First-principles data

| compound | symmetry | system | theory | result | measured |
|---|---|---|---|---|---|
| Sr2PtGa3 | P-6m2 | - | r2SCAN | average imaginary part of the interband relative permittivity (800–2500 nm) 14 | - |
| Mn2IrAl2B2 | Cmmm | on the lattice of Mn2CoAl2B2 | PBEsol+DMFT | largest local d moment surviving at long times in the paramagnet 0.518 μB; largest instantaneous d-shell moment m_inst 1.871 μB; quasi-particle mass in units of the bare band mass 1.623 | - |
| HfZn4P4 | P-3m1 | - | r²SCAN+rVV10 | ΔEf -0.44 eV per atom | - |
| CoPt₂ | I4₁/amd, #141 | - | r2SCAN | main component Vzz of the EFG tensor at Co -3.87 ×10²¹ V/m²; magnitude of CQ(Co) 39.3 MHz; frequency of the uppermost Co NQR line 8.36 MHz | - |
| FeGa₂Sn | P4̄2₁m, #113 | - | r2SCAN | mean atomic volume 17.8 Å^3/atom | - |
| SrPd2Si2 | I4/mmm | - | r2SCAN | superconducting gap Δ 0.31 meV; relative variation of the superconducting energy gap Δ 44 %; superconducting London penetration depth 46 nm; SC coherence length (ξ) 270 nm; electronic specific heat coefficient γ including electron-phonon enhancement 10 mJ/(K² mol of formula units); density of states at the Fermi level for both spins 0.54 per eV per atom | - |
| Pb₂STe | R3m, #160 | -0.5% (0001) biaxial strain | PBEsol | electron effective mass 0.12 m_e | - |
| Ga₂Te₅ (digallium pentatelluride) | Cc, #9 | - | r²SCAN+rVV10 | distance to the convex hull 8 meV per atom; energy of cohesion 2.93 eV per atom; theoretical density 5.70 g/cm3; DFT+SOC formation energy -0.274 eV per atom | Ga2Te5 (tetragonal, I4/m): density = 5.85 g/cm³ |